Q: What does r²SCAN+U+rVV10 give for MnV5Cl12 in P-3m1?
A: The atomic volume is 21.9 Å³ per atom.

Task: estimate the r²SCAN result for K2PaSbO6 in P4/mmm.
Answer: conduction-band effective mass 1.20 m_e

Task: estimate the PBEsol result for TiVAl2 in I4/mmm.
Answer: bulk elastic modulus 136 GPa

Task: estimate the r²SCAN+rVV10 result for Ta2O5–TeO2 glass (18.3 mol% Ta2O5, 81.7 mol% TeO2) (remark: a learned potential made the glass).
Answer: κ_min (Cahill-Pohl, 300 K) 0.62 W/m·K, high-temperature limit of the Cahill-Pohl minimum thermal conductivity 0.64 W/m·K, longitudinal acoustic velocity 3.31 km s⁻¹ and transverse sound velocity v_t 1.91 km s⁻¹

Task: estimate the r²SCAN+SOC result for AlGeS in R-3m.
Answer: valence-band spin splitting Δ_v 0.00 meV, spin-splitting parameter α of the valence band 0.00 eV Å, conduction-electron spin splitting 0.00 meV and k-linear conduction-band spin-splitting coefficient 0.00 eV Å

Q: What does r²SCAN+U give for CeMoO4Br in Pc?
A: The elastic constant C44 is 55.0 GPa, the elastic constant C55 is 26.0 GPa, the elastic constant C66 is 17.6 GPa, the elastic constant C15 is 0.1 GPa, the elastic constant C25 is -0.4 GPa and the elastic constant C35 is 0.0 GPa.

Q: What does r²SCAN+rVV10 give for the (001) surface of Si3As4 in I-42m?
A: The surface IP is 5.15 eV.

Task: estimate the r²SCAN shifted to the HSE06 gap result for Rb3Na2RhF9 in P-3m1.
Answer: refractive index perpendicular to the c axis at 589 nm 1.57 and c-axis refractive index at 589 nm 1.67

Task: estimate the r²SCAN+rVV10 result for Y2O3–ZrO2–HfO2–Ta2O5 glass (50.4 mol% Y2O3, 29.5 mol% ZrO2, 15.5 mol% HfO2, 4.7 mol% Ta2O5) (remark: a learned potential made the glass).
Answer: volumetric mass density 5.895 g cm⁻³, Young's modulus 113.899 GPa, mean cation coordination number 6.238, bond length (mean) 2.226 Å and ΔE_form -3.757 eV per atom

Q: What does r²SCAN give for Cu2ZnO4 in I41/a?
A: The effective mass of conduction electrons within the a–b plane is 3.4 m_e and the electron effective mass along the c axis is 1.7 m_e.

When unstrained GdCuSi (AlB2 type, P6/mmm) is measured, the saturation moment per atom is 2.3 μB.
Task: estimate the mBEEF result for GdCuSi in P6_3/mmc (-4.5% biaxial strain in the (10-10) plane).
Answer: magnetic moment per atom 2.37 μB/atom

Q: What does r²SCAN+rVV10 with HSE06 band edges give for Ba-site K (K_Ba) in Ba2ZnBi2 in Ibam (in the growth that favours it most)?
A: The charge-state 0 formation energy (E_F at the VB maximum) is 0.29 eV and the charge-state -1 formation energy (E_F at the VB maximum) is 0.30 eV.

Task: estimate the HSE06 result for Ca2LaNaSe4 in Cmmm.
Answer: atomic volume 27.3 Å³ per atom

Q: What does PBEsol give for Ga3Al5P7As in R3m (-0.75% biaxial strain in the (0001) plane)?
A: The atomic volume is 20.4 Å³ per atom.

Task: estimate the vdW-DF3-opt2 result for neutral Li in an interstitial position (Li_i) in In3GaAl3P7 in Imm2 (28-atom cell, from the pure elements) (remark: doubtful: it includes the strain energy of another functional's geometry).
Answer: E_f 0.40 eV

Q: What does r²SCAN+SOC give for K2AgAs in Cmcm?
A: The valence-band spin splitting Δ_v is 0.00 meV, the spin-splitting parameter α of the valence band is 0.00 eV Å, the conduction-electron spin splitting is 0.00 meV and the k-linear conduction-band spin-splitting coefficient is 0.00 eV Å.

Q: What does r²SCAN give for La2Zn2Si3 in Cmcm?
A: The V_zz(Zn) is 2.11 ×10²¹ V/m², the Zn quadrupolar asymmetry parameter η_Q is 0.78, the abs(C_Q) for Zn is 6.22 MHz and the highest NQR transition frequency for Zn is 1.70 MHz.

Task: estimate the LDA result for Sc3Se2S2(001) in C2/m (6.4 Å film) (remark: doubtful: it includes the strain energy of another functional's geometry).
Answer: surface formation energy 0.59 J/m^2

Task: estimate the r²SCAN result for ScRuZn2 in I4/mmm.
Answer: imaginary part of the interband dielectric function at 3 eV 33 and imaginary part of the interband dielectric function at 5 eV 7.2

Task: estimate the PBEsol result for Pt7ZnSi2(100) in I4/mmm (7.9 Å film).
Answer: surface formation energy 1.98 J/m^2

Task: estimate the r²SCAN+rVV10 result for La4As3 in I-43d.
Answer: L* (CIELAB colour) 60

In the lab, NbC (Fm-3m) shows a shear modulus of 188 GPa (B1, 300 K), a Young's modulus of 580 GPa, a Poisson's ratio of 0.227, a C11 of 620 GPa (rock salt, single crystal) and a C12 of 200 GPa (rock salt, single crystal).
Task: estimate the vdW-DF3-opt2 result for rock-salt niobium carbide in Fm-3m.
Answer: isotropic modulus of rigidity 211 GPa, orientation-averaged Young's modulus 517 GPa, polycrystalline Poisson's ratio ν 0.223, C11 695 GPa, C12 120 GPa and C13 120 GPa

Task: estimate the HSE06 result for TlPbDyCl6 in P-31c (remark: 4f levels left out).
Answer: computed minimum direct band gap 4.99 eV

Q: What does HSE06 give for CaY12Zr2TcO24 in R-3?
A: The computed bandgap energy is 2.00 eV.

Task: estimate the r²SCAN+rVV10 result for LaGaSb2 in C222_1.
Answer: N(E_F) including spin-orbit coupling 0.22 per eV per atom

Task: estimate the PBEsol result for a neutral Ca-on-Zn antisite defect (Ca_Zn) (5-fold site) in Ca2Au4Zn3Sn in P-4m2 (30-atom cell, from the pure elements).
Answer: E_f 0.62 eV

Task: estimate the r²SCAN+rVV10 with HSE06 band edges result for P-3m1 Ag2BaS2(0001) on Pnma MoO3(100).
Answer: valence-band edge of Ag2BaS2 above that of MoO3 2.57 eV and conduction-band edge of Ag2BaS2 above that of MoO3 1.35 eV

Q: What does r²SCAN give for LiSr4Si4N8F in P4nc?
A: The V_zz(Li) is 0.156 ×10²¹ V/m², the Li quadrupolar asymmetry parameter η_Q is 0.00, the abs(C_Q) for Li is 0.151 MHz, the highest NQR transition frequency for Li is 0.076 MHz, the V_zz(Sr) is 8.75 ×10²¹ V/m² and the Sr quadrupolar asymmetry parameter η_Q is 0.50.

Task: estimate the HSE06 result for Cd2CoO4 in Fddd.
Answer: computed bandgap energy 2.54 eV

Task: estimate the r²SCAN+rVV10 result for KTlSiTe2Se in C2/m.
Answer: atomic volume 33.9 Å³ per atom

Task: estimate the r²SCAN+rVV10 with HSE06 band edges result for Be vacancy in α-BeI2 in Ibam.
Answer: E_ZPL (electron capture, initial charge -1) 2.48 eV, lattice relaxation energy for electron capture by the -1 charge state 0.84 eV, average vibrational quantum for electron capture by a centre of charge -1 25 meV, classical electron capture barrier for charge state -1 0.79 eV, vertical emission energy for radiative electron capture by the -1 state 1.64 eV and PL FWHM (300 K, electron capture, initial charge -1) 0.51 eV

Q: What does rMS-RPBEl give for Cs2Ag2ZnHgSe4 in C222 (remark: doubtful: the cell and its end members may not have kept one structure)?
A: The E_mix (ref. CsAgHgSe2 and CsAgZnSe2, both I-4m2) is -10.26 meV/atom.